intermetallic AlGa11 (space group Cm, No. 8) | DFT-HSE06 (remark: doubtful: the cell and its end members may not have kept one structure) | energy of mixing from Ga and Al in the R-3m structure: -0.744 meV/atom